Computed values

CoPt2Al2 (Imm2) was studied in DFT-PBE, where its volume of the conventional unit cell (Z = 2) equals 140.5 Å³. Within DFT-PBE, O3 Pb1 Sn1 (No. 161) is found to have a volume of the unit cell (hexagonal axes, Z = 6) of 425.4 Å³. Within DFT-PBEsol, Al1 Fe4 Si2 V1 (No. 166) is found to have a unit cell volume (hexagonal axes, 24 atoms) of 255.6 Å³. Hf2TaC2N (P-3m1) was studied in PW91, where its cell volume (Z = 1) equals 71.13 Å³.